Simulation summary

With r2SCAN+rVV10, we obtain for KCdPu2Br8 (space group P2/m) a DOS at EF with SOC of 0.65 per eV per atom.
Calculations on tetragonal AlOs2V2 (space group I4/mmm) with DFT-r2SCAN yield a ρ × λ (worst axis) of 54.3 ×10⁻¹⁶ Ω m².